[r²SCAN] Sm3Cu3Sb4 (space group I-43d, #220): heat capacity C_v at 50 K = 104 J/(mol K), heat capacity C_v at 100 K = 191 J/(mol K), heat capacity C_v at 200 K = 232 J/(mol K), heat capacity C_v at 298 K = 242 J/(mol K), heat capacity C_v at 600 K = 247 J/(mol K), heat capacity C_v at 1000 K = 249 J/(mol K)
[PBEsol+DMFT] NbPd6Zn (space group P4/mmm, #123): electronic specific heat coefficient = 4.528 mJ/(mol K²)
[PBEsol+DMFT] molybdenum digermanide (MoGe2) (space group P6_222, #180): electronic specific heat coefficient = 0.888 mJ/(mol K²)
[PBEsol+DMFT] YRu (space group P63/mmc): electronic specific heat coefficient = 2.136 mJ/(mol K²)
[r²SCAN] Lu2Pd2Pb (space group P4/mbm, #127): convex hull distance ΔE_hull = 0.0 meV atom⁻¹, atomisation energy per atom = 4.80 eV atom⁻¹, electronic density of states at the Fermi level N(E_F) = 0.52 per eV per atom, bare electronic specific heat coefficient γ = 6.10 mJ/(mol K²), ρ_calc = 12.01 g/cc, formation energy E_f calculated with spin–orbit coupling (SOC) = -0.857 eV atom⁻¹
[PBEsol+DMFT] Ni3AgSn2Sb (space group Cm, #8), (010) surface, 8.2 Å thick layer: electronic specific heat coefficient = 13.370 mJ/(mol K²)
[r²SCAN] TbPt2In (space group P6_3/mmc, #194) (remark: 4f levels left out): convex hull distance ΔE_hull = 0.0 meV atom⁻¹, electronic density of states at the Fermi level N(E_F) = 0.50 per eV per atom, bare electronic specific heat coefficient γ = 4.76 mJ/(mol K²), ρ_calc = 13.63 g/cc, formation energy E_f calculated with spin–orbit coupling (SOC) = -1.065 eV atom⁻¹
[r²SCAN+rVV10] LiTl3U2Se6 (space group C2/m, #12): convex hull distance ΔE_hull = 0.0 meV atom⁻¹, atomisation energy per atom = 4.22 eV atom⁻¹, electronic density of states at the Fermi level N(E_F) = 0.19 per eV per atom, bare electronic specific heat coefficient γ = 5.3 mJ/(mol K²), ρ_calc = 7.66 g/cc, formation energy E_f calculated with spin–orbit coupling (SOC) = -1.116 eV atom⁻¹
[r²SCAN] PtBi with 5 of 10 Pt atoms replaced by Fe and 3 of 10 Bi atoms by Ga (remark: it fails the test of stability): relative formation volume = -9.07 %, ΔH_f = -0.0192 eV/atom, signed distance to the convex hull of competing phases (negative if stable) = 0.27 eV/atom
[r²SCAN] W2Si (space group Fddd): convex hull distance ΔE_hull = 0.0 meV atom⁻¹, atomisation energy per atom = 7.03 eV atom⁻¹, electronic density of states at the Fermi level N(E_F) = 0.39 per eV per atom, bare electronic specific heat coefficient γ = 2.76 mJ/(mol K²), ρ_calc = 15.21 g/cc, formation energy E_f calculated with spin–orbit coupling (SOC) = -0.136 eV atom⁻¹
[r²SCAN] SrIr2Sn2 (space group I4/mmm, #139): convex hull distance ΔE_hull = 49 meV atom⁻¹, atomisation energy per atom = 4.99 eV atom⁻¹, electronic density of states at the Fermi level N(E_F) = 0.28 per eV per atom, bare electronic specific heat coefficient γ = 3.30 mJ/(mol K²), ρ_calc = 10.44 g/cc, formation energy E_f calculated with spin–orbit coupling (SOC) = -0.454 eV atom⁻¹
[r²SCAN] Cs2IrTe3O12 (space group C2/m): S_vib at 50 K = 43 J/(mol K), S_vib at 100 K = 121 J/(mol K), S_vib at 200 K = 270 J/(mol K), S_vib at 298 K = 394 J/(mol K), S_vib at 600 K = 662 J/(mol K), S_vib at 1000 K = 880 J/(mol K)
[PBEsol+DMFT] NiCo2Cu2Al (space group Imm2), on the lattice of IrCo2Cu2Al: electronic specific heat coefficient = 72.30 mJ/(mol K²)
[r²SCAN] NdCo2Al8 (space group Pbam): convex hull distance ΔE_hull = 0.0 meV atom⁻¹, electronic density of states at the Fermi level N(E_F) = 0.36 per eV per atom, bare electronic specific heat coefficient γ = 9.3 mJ/(mol K²), ρ_calc = 4.50 g/cc
[r²SCAN] HfTi3Mn4 (space group P4/mmm, #123): convex hull distance ΔE_hull = 55 meV atom⁻¹, atomisation energy per atom = 4.24 eV atom⁻¹, electronic density of states at the Fermi level N(E_F) = 1.22 per eV per atom, bare electronic specific heat coefficient γ = 23.12 mJ/(mol K²), ρ_calc = 7.23 g/cc, formation energy E_f calculated with spin–orbit coupling (SOC) = -0.083 eV atom⁻¹
[PBEsol+DMFT] Cu2SiSe4 (space group I-42m, #121): electronic specific heat coefficient = 13.076 mJ/(mol K²)
[PBEsol+DMFT] La3YCo4 (space group Imm2, #44): electronic specific heat coefficient = 76.472 mJ/(mol K²)
[r²SCAN] BaCuGe (space group P2_13, #198): convex hull distance ΔE_hull = 41 meV atom⁻¹, atomisation energy per atom = 3.71 eV atom⁻¹, electronic density of states at the Fermi level N(E_F) = 0.40 per eV per atom, bare electronic specific heat coefficient γ = 2.85 mJ/(mol K²), ρ_calc = 6.01 g/cc
[r²SCAN] ZrNiP2 (space group P4/nmm, #129): convex hull distance ΔE_hull = 25 meV atom⁻¹, atomisation energy per atom = 5.31 eV atom⁻¹, electronic density of states at the Fermi level N(E_F) = 0.25 per eV per atom, bare electronic specific heat coefficient γ = 2.40 mJ/(mol K²), ρ_calc = 6.08 g/cc
[PBEsol+DMFT] Cr3Co (space group Pmmm, #47): electronic specific heat coefficient = 15.016 mJ/(mol K²)
[r²SCAN+rVV10] CsNiUS3 (space group Cmcm, #63): convex hull distance ΔE_hull = 0.0 meV atom⁻¹, atomisation energy per atom = 4.97 eV atom⁻¹, electronic density of states at the Fermi level N(E_F) = 0.27 per eV per atom, bare electronic specific heat coefficient γ = 3.78 mJ/(mol K²), ρ_calc = 5.80 g/cc, formation energy E_f calculated with spin–orbit coupling (SOC) = -1.494 eV atom⁻¹
[r²SCAN] Sc3Mg3Pt2Au (space group P-62m, #189): convex hull distance ΔE_hull = 28 meV atom⁻¹, atomisation energy per atom = 4.38 eV atom⁻¹, electronic density of states at the Fermi level N(E_F) = 0.84 per eV per atom, bare electronic specific heat coefficient γ = 17.91 mJ/(mol K²), ρ_calc = 7.62 g/cc, formation energy E_f calculated with spin–orbit coupling (SOC) = -0.834 eV atom⁻¹
[r²SCAN] La4Ag3Au (space group Pm, #6): convex hull distance ΔE_hull = 0.0 meV atom⁻¹, atomisation energy per atom = 3.90 eV atom⁻¹, electronic density of states at the Fermi level N(E_F) = 0.65 per eV per atom, bare electronic specific heat coefficient γ = 12.24 mJ/(mol K²), ρ_calc = 7.87 g/cc, formation energy E_f calculated with spin–orbit coupling (SOC) = -0.437 eV atom⁻¹
[r²SCAN] Zr3NiRh2Al3 (space group P-62m, #189): convex hull distance ΔE_hull = 0.0 meV atom⁻¹, atomisation energy per atom = 5.66 eV atom⁻¹, electronic density of states at the Fermi level N(E_F) = 0.49 per eV per atom, bare electronic specific heat coefficient γ = 10.44 mJ/(mol K²), ρ_calc = 6.84 g/cc